{"compound": "amorphous La66Al34 oxynitride with 16% N", "method": "r2SCAN+rVV10", "remark": "a learned potential made the glass", "ρ [g cm⁻³]": 5.49}
{"compound": "Pb3Si3Ge2", "space_group": "Pmm2, No. 25", "method": "r2SCAN meta-GGA", "mass density [g cm⁻³]": 6.359, "average nearest-neighbour interatomic distance [Å]": 2.534, "unit-cell edge length b [Å]": 8.635, "unit-cell edge length c [Å]": 6.233, "average distance from Ge to its 4 nearest neighbors [Å]": 2.530, "average distance from Si to its 4 nearest neighbors [Å]": 2.558}